First-principles data

InAl3Sb4 (P-43m), electrons by PBEsol on HSE06 bands + spin-orbit coupling → density of states mass of all valleys at 300 K 0.31 m_e, effective density of states at 300 K 0.44 ×10¹⁹ per cm³, modelled Seebeck coefficient at 1e18 per cm3 at 300 K -320 μV/K, modelled highest power factor at 300 K 18 μW/(cm K²), electronic permittivity 11.1, static permittivity 12.6
Cu₃Au₃Al₂ (Immm) by DFT (r2SCAN) → states at the Fermi level 0.29 per eV per atom